Calculated properties

Task: estimate the a learned potential, harmonic, at constant volume, on a structure that the potential relaxed and DFT didn't result for CaLaN2H [R3m].
Answer: harmonic phonon heat capacity at 298 K calculated with a machine-learned potential 92.0 J/(mol K)

Q: What does PBEsol, quasi-harmonic to first order, at constant pressure give for MnP-type PdGe [Pnma, no. 62]?
A: The isobaric heat capacity Cp at 300 K (PBEsol) is 49.0 J/(mol K).

Q: What does PBEsol give for half-Heusler NbRuSb [F-43m, no. 216]?
A: The wavenumber of the lowest-lying optical phonon at the Brillouin zone centre (negative if imaginary) is 189.0 cm^-1, the direction-averaged CLTE at 300 K is 5.872 ppm/K, the mean Gruneisen parameter ⟨γ⟩ (300 K) is 1.625, the heat capacity at constant pressure (300 K) is 70.41 J/(mol K) and the third-law entropy at 298.15 K is 91.23 J/(mol K).

Q: What does PBEsol give for RuNiAl2 [P4/mmm]?
A: The third-law entropy at 298.15 K is 98.52 J/(mol K).

Measurements on HgS (F-43m) find a heat capacity of 48.8 J/(mol K) (sphalerite, 300 K) and a standard entropy of 19.9 cal/(mol K) (metacinnabar).
Q: What does PBEsol give for metacinnabar (HgS)?
A: The heat capacity at constant pressure (300 K) is 47.00 J/(mol K) and the third-law entropy at 298.15 K is 87.48 J/(mol K).

Task: estimate the PBEsol result for VRuSi [F-43m].
Answer: wavenumber of the lowest-lying optical phonon at the Brillouin zone centre (negative if imaginary) 209.2 cm^-1, direction-averaged CLTE at 300 K 6.467 ppm/K, mean Gruneisen parameter ⟨γ⟩ (300 K) 1.495, heat capacity at constant pressure (300 K) 71.10 J/(mol K) and third-law entropy at 298.15 K 84.78 J/(mol K)

Task: estimate the r2SCAN, quasi-harmonic to first order, at constant pressure, with the electrons' part, if any result for monoclinic NdCo2B2 [P21/c, no. 14].
Answer: Cp(300 K) from r2SCAN 102.0 J/(mol K)

Q: What does r2SCAN, quasi-harmonic to first order, at constant pressure, with the electrons' part, if any give for hexagonal Y2ScB4N [P63/mmc, no. 194]?
A: The Cp(300 K) from r2SCAN is 148.8 J/(mol K).